First-principles data

Q: What does r2SCAN give for Mn<sub>4</sub>BiAs<sub>2</sub> (space group P6<sub>3</sub>/mmc)?
A: The mass per unit volume is 6.84 g/cc, the formation energy with respect to competing phases is 40 meV per atom, the cohesive energy per atom is 3.27 eV per atom and the density of states at the Fermi energy is 0.16 per eV per atom.